DFT results

1. InSe in I4/mcm: DFT-PBE unit cell volume 464.8 Å³, number of formula units Z 8
2. GaTi₂N in R3m: DFT-PBEsol unit cell volume (hexagonal axes, Z = 3) 152.0 Å³
3. TaSbO₅ in I4mm: DFT-PBE unit cell volume 265.1 Å³, number of atoms in the cell 14, volume per atom 18.93 Å³
4. Sn₅Rh₃Y₂ in Cmc2₁: DFT-r2SCAN unit cell volume (Z = 4) 840.8 Å³
5. ordered In₀.₅Ga₀.₅Bi in P4̄m2: PET-OMAD-S (machine-learned potential) unit cell volume 138.9 Å³, number of atoms in the cell 4
6. luzonite-type Ga₃InAs₄: MACE-MPA-0 (machine-learned potential) unit cell volume 202.2 Å³, number of formula units Z 1
7. WTa₅ in P4/mmm: DFT-r2SCAN unit cell volume 105.8 Å³, number of atoms in the cell 6, volume per atom 17.63 Å³
8. Bi2TeS2 in R3m: r2SCAN+rVV10 unit cell volume (hexagonal axes) 432.0 Å³, number of formula units Z 3, volume per atom 28.80 Å³
9. LaSc₃N in Pm3̄m: RPBE unit cell volume (5 atoms) 105.8 Å³
10. HfZn₂O₄ in C2/m: r2SCAN+D3(BJ)-ATM unit cell volume (14 atoms) 175.8 Å³
11. ordered Mg₀.₂₅Zn₀.₇₅S₀.₇₅Se₀.₂₅ in Amm2: optB88-vdW unit cell volume (16 atoms) 345.1 Å³
12. AgCu₃SO in R3m: MACE-MPA-0 (machine-learned potential) (remark: doubtful: it relaxed to a cell whose proportions differ from the given one's by over 8%) unit cell volume (hexagonal axes, 18 atoms) 317.9 Å³
13. CdRb₂F₂Cl₂ in I4/mmm: DFT-HSE06 unit cell volume 342.2 Å³, number of formula units Z 2
14. MoCaBa₂O₆ in C2/m: N12 unit cell volume 288.9 Å³, number of formula units Z 2, volume per atom 14.44 Å³
15. AuBa₂As in Fm3̄m: DFT-PBEsol unit cell volume (Z = 4) 484.6 Å³
16. ScS in P6₃/mmc: r2SCAN-L unit cell volume 71.74 Å³, number of atoms in the cell 4
17. TcSn₅Cd₅Ag₁₂SiTe₁₂Se₁₂ in C2: r2SCAN+rVV10 unit cell volume 2863 Å³, number of formula units Z 2
18. TiU₂C₂ in I4/mmm: DFT-r2SCAN unit cell volume 166.2 Å³, number of formula units Z 2, volume per atom 16.62 Å³
19. PtGd₃ in Pnma: DFT-r2SCAN unit cell volume 462.4 Å³, number of atoms in the cell 16
20. AlB4As5 in R3m: DFT (LDA) unit cell volume (hexagonal axes) 456.1 Å³, number of atoms in the cell 30
21. PuCe₂Na₃S₆ in C2/m: DFT-r2SCAN unit cell volume 589.4 Å³, number of formula units Z 2, volume per atom 24.56 Å³
22. BiGaTeO6 in P312: SCAN+rVV10 unit cell volume 114.7 Å³, number of formula units Z 1
23. CrCaRbF₅ in Pmmm: r2SCAN+U+rVV10 unit cell volume (8 atoms) 153.5 Å³
24. Ge₂Si in I4₁/amd: DFT-r2SCAN unit cell volume (12 atoms) 261.6 Å³